Computed values

[HSE] AlN, vacancy–S defect pair (v_Al–S_N) (remark: S_N–v_Al can rearrange into a lower defect; another spin is within 0.1 eV): defect magnetic moment μ in the q = +1 state = 3 μ_B
[HSE] cubic diamond (C), Sn–Mg defect pair (Sn_C–Mg_C): defect magnetic moment μ in the q = +2 state = 2 μ_B, defect magnetic moment μ in the q = +1 state = 1 μ_B, defect magnetic moment μ in the q = 0 state = 0 μ_B, defect magnetic moment μ in the q = -1 state = 1 μ_B, defect magnetic moment μ in the q = -2 state = 0 μ_B
[HSE] α-Al2O3 [R-3c], H–Cl defect pair (H_i–Cl_O): defect magnetic moment μ in the q = +2 state = 0 μ_B, defect magnetic moment μ in the q = 0 state = 0 μ_B
[HSE] h-BN [P63/mmc], Mg atom occupying a B lattice site (Mg_B): defect magnetic moment μ in the q = +1 state = 2 μ_B, defect magnetic moment μ in the q = 0 state = 1 μ_B, defect magnetic moment μ in the q = -1 state = 0 μ_B
[HSE] monoclinic HfO2 [P21/c], Ba on Hf's site next to Sc on Hf's site: defect magnetic moment μ in the q = -3 state = 0 μ_B
[HSE] InP, vacancy–Cd defect pair (v_P–Cd_In): defect magnetic moment μ in the q = +2 state = 0 μ_B, defect magnetic moment μ in the q = 0 state = 0 μ_B
[HSE] bixbyite In2O3 [Ia-3], Zn on In's site next to Zn on In's site: defect magnetic moment μ in the q = 0 state = 0 μ_B, defect magnetic moment μ in the q = -2 state = 0 μ_B
[HSE] GaAs, Si atom occupying an As lattice site (Si_As): defect magnetic moment μ in the q = -1 state = 0 μ_B
[HSE] α-quartz SiO2 [P3221], C on Si's site next to Hf on Si's site (remark: C_Si–Hf_Si can rearrange into a lower defect): defect magnetic moment μ in the q = +1 state = 1 μ_B, defect magnetic moment μ in the q = 0 state = 0 μ_B
[HSE] monoclinic ZrO2, Si–N defect pair (Si_Zr–N_O) (remark: N_O–Si_Zr(+4) has rearranged away from the named sites): defect magnetic moment μ in the q = +4 state = 1 μ_B
[HSE] MgO, Na–F defect pair (Na_Mg–F_O): defect magnetic moment μ in the q = 0 state = 0 μ_B
[HSE] InGaZnO4 [P2/m], Sn–Hf defect pair (Sn_Ga–Hf_In), ordered alloy structure (remark: Hf_In–Sn_Ga(+2) can rearrange into a lower defect): defect magnetic moment μ in the q = +2 state = 0 μ_B
[HSE] HfZrO4 [Pc], Sr on Hf's site next to Ta on Hf's site, an ordered alloy (remark: some electrons of Sr_Hf–Ta_Hf(-5) may be the host's own; Sr_Hf–Ta_Hf(-5) may not be converged): defect magnetic moment μ in the q = -5 state = 0 μ_B
[HSE] 4H-SiC, F–vacancy defect pair (F_i–v_Si) (remark: v_Si–F_i(+1) can rearrange into a lower defect; v_Si–F_i can rearrange into a lower defect; another spin is within 0.1 eV): defect magnetic moment μ in the q = +1 state = 0 μ_B
[HSE] diamond cubic Si [Fd-3m], Pd on Si's site next to interstitial H: defect magnetic moment μ in the q = +1 state = 0 μ_B, defect magnetic moment μ in the q = 0 state = 1 μ_B